First-principles data

GGA-PBEsol run on Sc5SiS4 (space group I4/m, tetragonal) finished: formation enthalpy = -1.8 eV/atom
r²SCAN run on Nb3Pd2 (space group I4/mmm, tetragonal), neutral palladium vacancy, 25-atom supercell, Pd-rich conditions finished: E_form = 2.8 eV
r²SCAN with HSE06 band edges run on ilmenite-type ZnGeO3 (space group R-3), interstitial Ge, in the growth that favours it most (remark: further charges may be stable) finished: E_f(q = +4, EF = E_VBM) = -7.97 eV, E_f(q = +3, EF = E_VBM) = -4.63 eV, E_f(q = +2, EF = E_VBM) = -1.81 eV, E_f(q = 0, EF = E_VBM) = 6.80 eV